Calculated properties

* Ag2SnSe3 (Cmc2_1, orthorhombic): r²SCAN cell volume V (24 atoms) 670.1 Å³
* Sb3PS2Se4 (Cm, monoclinic): rVV10 cell volume V (20 atoms) 541.0 Å³
* KAcSnPbSe4 (I-4m2): HSE06 cell volume V (16 atoms) 490.5 Å³, volume per atom 30.66 Å³
* Rb2SnBr2Cl4 (I4/mmm): PBEsol cell volume V (Z = 2) 545.7 Å³